crystal, symmetry, method, remark, result
monoclinic Ca(SCN)2, "C2/c, No. 15", r2SCAN+rVV10, -, total magnetic moment per formula unit 0.00 μB
tetragonal Fe4Al3Ge, "P4/mmm, No. 123", PBEsol+SOC, other calculations of this phase find no net moment, net moment per formula unit 1.74 μB
FeCo3Pt4Ni6, Pm, HSE, doubtful: the cell isn't fully relaxed; another spin order may be lower, net moment per formula unit 16.34 μB
A15 Nb3Pt, "Pm-3n, No. 223", r²SCAN, -, net magnetic moment 0.00 μB per formula unit
cubic Ba2FeBiO6, "Fm-3m, No. 225", r2SCAN+rVV10, not the ground state, net magnetic moment 3.05 μB/formula unit
monoclinic Pb2CuCl6, "P2_1/c, No. 14", r2SCAN+rVV10, -, magnetic moment 1.00 μB per formula unit
orthorhombic ZnSnS3, "Cmc2_1, No. 36", r2SCAN+rVV10, -, magnetic moment 0.00 μB/formula unit
orthorhombic Co3In2B2, "Cmmm, No. 65", GGA-PBEsol, -, magnetic moment per formula unit 0.11 μB
trigonal GeSiHCl, "P3m1, No. 156", r²SCAN, -, magnetic moment 0.00 μB per formula unit
orthorhombic Hf2ZrN, "Cmmm, No. 65", r²SCAN, -, total spin moment 0.00 μB per formula unit
tetragonal BaAuF, "P4/nmm, No. 129", GGA-PBE, -, net moment 0.00 μB/formula unit
hexagonal MnNi7, "P-6m2, No. 187", LDA, another spin order may be lower, net moment 6.72 μB/formula unit
rhombohedral La2PuB6C3, "R-3m, No. 166", SOGGA, not the ground state, net moment 4.71 μB/formula unit
YbAuIn, P-62m, r²SCAN, -, magnetic moment 0.00 μB/formula unit
orthorhombic GdSc3O6, "P2_12_12_1, No. 19", r²SCAN, the magnetic order is undecided, net moment 7.0 μB/formula unit
trigonal BiS, "P-3m1, No. 164", r2SCAN+rVV10, -, net moment 0.00 μB/formula unit